Crystal & Symmetry & System & Functional & Remark & Result \\
\hline
β-BaCu$_{4}$S$_{3}$ & - & p-type conduction & r²SCAN+SOC & The undoped crystal's own electrons and holes change the coefficient by 10 μV/K or more up to 10¹⁸ per cm³ at 300 K, up to 10¹⁹ at 600 K and up to 10²⁰ at 900 K, and the second set's often at heavier doping and lower temperature too. Those values, of which some even have their sign reversed, hang on the gap, and on giving electrons and holes the same relaxation time. r2SCAN usually makes a gap too narrow. HSE06 gives these bands a gap of 0.88 eV & thermoelectric power at 600 K and a carrier density of 1e+18 cm⁻³ 1 μV/K; thermoelectric power at 600 K and a carrier density of 1e+19 cm⁻³ 207 μV/K; thermoelectric power at 600 K and a carrier density of 1e+20 cm⁻³ 174 μV/K; thermoelectric power at 600 K and a carrier density of 1e+21 cm⁻³ 59 μV/K \\
CdAlAsSe & R3m, No. 160 & p-type conduction & HSE06+SOC & - & thermoelectric power at 900 K and a carrier density of 1e+18 cm⁻³ 646 μV/K; thermoelectric power at 900 K and a carrier density of 1e+19 cm⁻³ 450 μV/K; thermoelectric power at 900 K and a carrier density of 1e+20 cm⁻³ 266 μV/K; thermoelectric power at 900 K and a carrier density of 1e+21 cm⁻³ 122 μV/K \\
BeZnSn$_{2}$As$_{4}$ & I$\bar{4}$, No. 82 & n-type conduction & r²SCAN+SOC & The undoped crystal's own electrons and holes change the coefficient by 10 μV/K or more up to 10¹⁸ per cm³ at 900 K, and the second set's often at heavier doping and lower temperature too. Those values hang on the gap, and on giving electrons and holes the same relaxation time. r2SCAN usually makes a gap too narrow. HSE06 gives these bands a gap of 1.09 eV & thermoelectric power at 300 K and a carrier density of 1e+18 cm⁻³ -262 μV/K; thermoelectric power at 300 K and a carrier density of 1e+19 cm⁻³ -154 μV/K; thermoelectric power at 300 K and a carrier density of 1e+20 cm⁻³ -70 μV/K; thermoelectric power at 300 K and a carrier density of 1e+21 cm⁻³ -42 μV/K \\
Na$_{2}$TiO$_{3}$ & C2/c, No. 15 & n-type conduction & HSE06+SOC & - & thermoelectric power at 900 K and a carrier density of 1e+18 cm⁻³ -778 μV/K; thermoelectric power at 900 K and a carrier density of 1e+19 cm⁻³ -579 μV/K; thermoelectric power at 900 K and a carrier density of 1e+20 cm⁻³ -382 μV/K; thermoelectric power at 900 K and a carrier density of 1e+21 cm⁻³ -188 μV/K \\
C$_{5}$H$_{11}$NO$_{5}$S & P$\bar{1}$, No. 2 & - & HSE06 hybrid DFT & - & calculated band-gap energy 6.94 eV \\
Sr6As2PCl3 & C2/m & - & r²SCAN+rVV10 shifted to the HSE06 gap & - & calculated absorption onset relative to the band gap 0.11 eV; direct optical absorption onset E$_{onset}$ at 10 μm⁻¹ 2.48 eV; direct contribution to the absorption coefficient at 589 nm 0.00 per μm; ideal solar cell efficiency η (thickness L = 0.5 μm, direct absorption) 17.9 % \\
La$_{3}$Rh$_{7}$P$_{2}$ & Cmmm, No. 65 & - & r2SCAN meta-GGA & - & compression modulus 146 GPa \\
NiScS$_{2}$ & P3m1, No. 156 & - & r2SCAN meta-GGA & - & ⟨q$_{Bader}$⟩(Ni) 0.47 e; ⟨q$_{Bader}$⟩(Sc) 1.79 e; ⟨q$_{Bader}$⟩(S) -1.13 e \\
Mn$_{2}$VSe$_{4}$ & C2/m, No. 12 & - & r2SCAN meta-GGA & - & maximum ρλ over the transport axes 46.5 ×10⁻¹⁶ Ω m²; current spin polarization 100 % \\
Cs$_{3}$AgF$_{5}$ & P4/mbm, No. 127 & - & r2SCAN meta-GGA & - & depth of the other spin channel's band edge below the valence band maximum 0.35 eV; opposite-spin conduction band edge above the CBM 2.90 eV \\
K$_{3}$SbO$_{3}$ & P2$_{1}$3, No. 198 & at 300 K & r2SCAN meta-GGA & - & frequency at which the normalised accumulated lattice thermal conductivity for 100 nm crystallites reaches 50% 32 cm-1; frequency at which the normalised accumulated lattice thermal conductivity for 100 nm crystallites reaches 90% 112 cm-1 \\
inverse perovskite Ti$_{3}$AlN & - & neutral vacancy on the N sublattice, N-rich & r2SCAN meta-GGA & - & defect formation enthalpy ΔH$_{f}$ 3.67 eV \\
Cu$_{6}$FeO$_{8}$ & Fm$\bar{3}$m, No. 225 & - & r²SCAN+U & - & density of states at the Fermi level 0.010 per eV per atom \\
Sc2TiCN2 & I4/mmm & - & r²SCAN, with independent particles & - & 248 nm k value of the film 1.56; index of refraction of the film at 248 nm 2.53 \\
Zn$_{2}$Sn & Cmcm, No. 63 & Mössbauer hyperfine parameters of 119Sn & r2SCAN meta-GGA & - & δ$_{IS}$ (Sn, rel. to CaSnO$_{3}$ or SnO$_{2}$) 2.54 mm/s; Sn Mössbauer ΔE$_{Q}$ 0.64 mm/s; V$_{zz}$(Sn) -7.49 ×10²¹ V/m²; EFG asymmetry parameter η at the Sn site 0.46 \\
AlPO$_{2}$Se$_{2}$ & P1, No. 1 & - & AM05 & - & calculated band-gap energy 2.40 eV \\